PBE+U predicts that Cs₂Ti₃MnO₉ in C2/m has a volume of the unit cell of 970.2 Å³ and a number of formula units Z of 4.

DFT (r2SCAN) predicts that Sr₂Ca₂Ga₃ in C2/m has a volume of the unit cell of 429.2 Å³ and a number of atoms in the cell of 14.

DFT (r2SCAN) predicts that CsLuSe₂ in P-3m1 has a volume of the unit cell of 126.5 Å³ and a number of formula units Z of 1.

EAM (force field) gives Pt₃Ag in R-3m a volume of the unit cell (hexagonal axes) of 183.3 Å³ and a number of atoms in the cell of 12.

DFT (r2SCAN) predicts that HgBeSe2 in I-42d has a volume of the unit cell of 357.8 Å³, a number of atoms in the cell of 16 and a volume per atom of 22.36 Å³.

PET-OMat-S (machine-learned potential) gives CeNi₂P₂ in I4/mmm a volume of the unit cell (Z = 2) of 146.2 Å³.

DFT (PBEsol) predicts that MnCo₃Ni₃ in P6₃/m has a volume of the unit cell (Z = 2) of 148.1 Å³ and a volume per atom of 10.58 Å³.

DFT (r2SCAN) gives YScN₂ in C2/m a volume of the unit cell of 314.4 Å³ and a number of atoms in the cell of 24.

DFT (r2SCAN) predicts that Sr₂Pd₃Pt in R-3m has a volume of the unit cell (hexagonal axes, 18 atoms) of 362.2 Å³.

DFT (PBEsol) predicts that caesium auride oxide in Pm-3m has a volume of the unit cell (Z = 1) of 188.4 Å³.

GFN1-xTB (tight binding) gives NbMo₃S₄Se₄ in P3m1 (remark: doubtful: it relaxed to a cell whose proportions differ from the given one's by over 8%) a volume of the unit cell (Z = 1) of 218.9 Å³.

DFT (r2SCAN) predicts that Ca₂BiVO₆ in Cmcm has a volume of the unit cell of 660.4 Å³ and a number of atoms in the cell of 40.

DFT (r2SCAN) predicts that V₂BC in Cmcm has a volume of the unit cell of 145.6 Å³ and a number of formula units Z of 4.

SevenNet-l3i5 (machine-learned potential) gives BeCdO₂ in Pmc2₁ a volume of the unit cell of 87.84 Å³, a number of formula units Z of 2 and a volume per atom of 10.98 Å³.

rev-vdW-DF2 gives NbPt₂SSe₅ in P3m1 a volume of the unit cell of 191.0 Å³, a number of atoms in the cell of 9 and a volume per atom of 21.22 Å³.

r2SCAN+rVV10 predicts that TiSnTe₂ in R-3m has a volume of the unit cell (hexagonal axes, 12 atoms) of 342.6 Å³.

DFT (PBEsol) gives Pt₂CdB in P-3m1 a volume of the unit cell of 57.26 Å³ and a number of formula units Z of 1.

DFT (r2SCAN) predicts that RbPuRuO₆ in Imma has a volume of the unit cell (Z = 4) of 578.5 Å³.

PBE+D3(BJ) predicts that ScBi2SbTe6 in Cm has a volume of the unit cell (Z = 2) of 638.6 Å³.

PET-OMat-S (machine-learned potential) predicts that FePd in I41/amd has a volume of the unit cell (8 atoms) of 111.1 Å³.

DFT (PBEsol) gives Al2CS in P-4m2 a volume of the unit cell of 60.72 Å³, a number of atoms in the cell of 4 and a volume per atom of 15.18 Å³.

DFT (r2SCAN) gives HfTi₃N in Pmn2₁ a volume of the unit cell (10 atoms) of 155.5 Å³.

DFT (PBEsol) gives KTlHg₂Sb₂ in P-3m1 a volume of the unit cell (6 atoms) of 190.4 Å³.

LAK predicts that Ti₃InB in Pm-3m has a volume of the unit cell (Z = 1) of 82.99 Å³.

PET-MAD-S 1.6 (machine-learned potential) predicts that Ba₂Sn₃PbTe₆ in Cm has a volume of the unit cell of 877.6 Å³ and a number of formula units Z of 2.

DFT (r2SCAN) gives Fe₂Co₃ in R-3m a volume of the unit cell (hexagonal axes, Z = 3) of 169.6 Å³ and a volume per atom of 11.30 Å³.

DFT (r2SCAN) predicts that CaAuAs in I4₁md has a volume of the unit cell (Z = 4) of 276.5 Å³ and a volume per atom of 23.04 Å³.

PET-OMAD-S (machine-learned potential) gives metallic lead in I4₁/amd a volume of the unit cell of 125.5 Å³ and a number of atoms in the cell of 4.

DFT (r2SCAN) gives ZrPtSi in Pnma a volume of the unit cell (Z = 4) of 196.2 Å³.

SevenNet-0 (machine-learned potential) predicts that KICl2 in P63/mmc (remark: doubtful: it relaxed to a cell whose proportions differ from the given one's by over 8%) has a volume of the unit cell of 350.7 Å³ and a number of atoms in the cell of 8.

DFT (PBEsol) gives In₂AlSb₃ in C222₁ a volume of the unit cell (24 atoms) of 783.1 Å³ and a volume per atom of 32.63 Å³.

r2SCAN+U predicts that Co₂O(PO₄) in P4₁22 has a volume of the unit cell of 348.5 Å³ and a number of atoms in the cell of 32.